Computed values

BaAs<sub>2</sub>Se<sub>4</sub> in Cc; r2SCAN+rVV10; computed bandgap energy: 1.44 eV
TlLi<sub>2</sub>SbCl<sub>6</sub> in R-3; r2SCAN+rVV10; hull distance: 50 meV/atom; E<sub>coh</sub>: 3.12 eV per atom; crystal density: 3.31 g cm⁻³; DFT+SOC formation energy: -1.469 eV per atom
Zn<sub>4</sub>B<sub>6</sub>O<sub>12</sub>S in I-43m, (100) surface, terminated by a half layer of B over 2 Zn; r2SCAN; filled surface-state level above E<sub>v</sub>: 1.66 eV; average surface stress (f<sub>xx</sub> + f<sub>yy</sub>)/2 (positive in tension): -1.4 N/m
AlIrLu in P-62m; HSE06; near-Fermi-level density of states (DOS, window half-width ≈ 0.2 eV): 0.478 states/eV per atom
OsO<sub>4</sub> in I-42m; rVV10; min. optical phonon freq. at Γ (imag. as negative): 100.7 cm-1
DyLiS<sub>2</sub> in R-3m, holes in the valence band; HSE06; peak thermoelectric power factor per relaxation time at 300 K: 9.7 ×10¹⁰ W/(m K² s); peak thermoelectric power factor per relaxation time at 600 K: 30 ×10¹⁰ W/(m K² s); peak thermoelectric power factor per relaxation time at 900 K: 58 ×10¹⁰ W/(m K² s)
RhScNd<sub>2</sub>O<sub>6</sub> in P2<sub>1</sub>/c; r2SCAN; effective electron mass at 4° to the ab-plane normal: 0.80 mₑ; electron effective mass at 4° from the a axis: 1.5 mₑ; electron effective mass m<sub>e</sub>* along the b direction: 1.5 mₑ
Sn<sub>6</sub>Zr<sub>5</sub>Sc<sub>5</sub> in Amm2; r2SCAN; E<sub>form</sub>: -0.67 eV per atom